Simulation summary

Within DFT (PBEsol), MoN2 in P63/mmc (at 5 GPa) is found to have a lowest optical phonon frequency at Γ (imaginary shown as negative) of 162.0 1/cm, a direction-averaged lattice contribution to the thermal conductivity at room temperature of 134.3 W/mK, a κ_lat ⊥ c at room temperature of 129.1 W/mK, a c-axis lattice thermal conductivity at room temperature of 144.6 W/mK and an orientation-averaged phonon thermal conductivity at room temperature for isotopically pure material of 194.1 W/mK.